DFT results

ScxTa1−xCoGe (x = 0.25) (#62), disordered solid solution by r²SCAN -> energy of formation -0.43 eV/atom